| compound | symmetry | functional | remark | result |
|---|---|---|---|---|
| InAlSb<sub>2</sub> | I-42d, No. 122 | HSE06+D3 | - | unit cell volume 489.0 Å³; number of formula units Z 4 |
| Zn3Au4Sn | Im-3m | r2SCAN meta-GGA | - | unit cell volume (16 atoms) 272.8 Å³ |
| HfTaAl | P6<sub>3</sub>/mmc, No. 194 | r2SCAN meta-GGA | - | unit cell volume (Z = 2) 109.1 Å³ |
| Hf<sub>4</sub>InGaC<sub>2</sub> | R-3m, No. 166 | HSE06 hybrid DFT | - | volume of the unit cell (hexagonal axes) 406.7 Å³; number of atoms in the cell 24; volume per atom 16.95 Å³ |
| YScN<sub>2</sub> | P4/mmm, No. 123 | GGA-PBE | - | unit cell volume 52.89 Å³; number of formula units Z 1 |
| Ga<sub>2</sub>AlP<sub>2</sub>Sb | Cm, No. 8 | r2SCAN meta-GGA | - | volume of the conventional unit cell (12 atoms) 274.8 Å³ |
| ScGeSb | P4/nmm, No. 129 | r2SCAN+rVV10 | - | volume of the unit cell 127.2 Å³; number of formula units Z 2 |
| In<sub>2</sub>NbS<sub>2</sub> | R3m, No. 160 | r2SCAN meta-GGA | - | unit cell volume (hexagonal axes, 15 atoms) 333.4 Å³; volume per atom 22.23 Å³ |
| Sc<sub>2</sub>Pt<sub>3</sub>Ge<sub>2</sub> | Pbam, No. 55 | r2SCAN meta-GGA | - | unit cell volume (14 atoms) 234.9 Å³ |
| CaAuSi | Imm2, No. 44 | r2SCAN meta-GGA | - | unit cell volume (12 atoms) 240.4 Å³; volume per atom 20.03 Å³ |
| Mg<sub>4</sub>PdCu<sub>3</sub> | P4/mmm, No. 123 | r2SCAN-L | - | volume of the unit cell (8 atoms) 123.2 Å³ |
| WMoS<sub>6</sub> | Amm2, No. 38 | GFN1-xTB (tight binding) | doubtful: it relaxed to a cell whose proportions differ from the given one's by over 8% | unit cell volume 354.3 Å³; number of formula units Z 2 |
| SrPbTi<sub>2</sub>O<sub>6</sub> | Fm-3m, No. 225 | GGA-PBEsol | - | cell volume 477.1 Å³; number of atoms in the cell 40 |
| Ag3In4Sb | Pm | r2SCAN meta-GGA | - | unit-cell volume (Z = 1) 191.1 Å³ |
| LiCo<sub>2</sub>Ge | Fm-3m, No. 225 | r2SCAN meta-GGA | - | conventional cell volume 170.1 Å³; number of atoms in the cell 16; volume per atom 10.63 Å³ |
| Cd<sub>2</sub>Cr<sub>4</sub>TeS<sub>7</sub> | R3m, No. 160 | r2SCAN meta-GGA | - | cell volume (hexagonal axes) 855.1 Å³; number of formula units Z 3; volume per atom 20.36 Å³ |
| KGaTe2 | I4/mcm | BEEF-vdW | - | unit-cell volume (16 atoms) 549.7 Å³; volume per atom 34.36 Å³ |
| RbScGeCl₆ | P312, trigonal | vdW-DF-cx | - | conventional cell volume 271.8 Å³; number of formula units Z 1 |
| ZnSnO<sub>2</sub> | Pmm2, No. 25 | SevenNet-l3i5+D3(BJ) (machine-learned potential) | - | cell volume V (16 atoms) 266.1 Å³ |
| Ta<sub>2</sub>MoZn | P4/mmm, No. 123 | r2SCAN+SOC | - | unit-cell volume 65.19 Å³; number of formula units Z 1 |
| Ti<sub>6</sub>CoGe<sub>2</sub> | P-62m, No. 189 | r2SCAN meta-GGA | - | unit-cell volume 140.7 Å³; number of formula units Z 1 |
| Al<sub>2</sub>MoW<sub>4</sub> | R-3m, No. 166 | PET-OMat-S (machine-learned potential) | - | conventional cell volume (hexagonal axes) 332.9 Å³; number of formula units Z 3 |
| Sc<sub>2</sub>Rh<sub>2</sub>O<sub>7</sub> | Fd-3m, No. 227 | r2SCAN meta-GGA | - | volume of the conventional unit cell 941.6 Å³; number of formula units Z 8; volume per atom 10.70 Å³ |
| SrCuGe<sub>3</sub> | I4mm, No. 107 | vdW-DF3-opt2 | - | cell volume V 198.6 Å³; number of formula units Z 2; volume per atom 19.86 Å³ |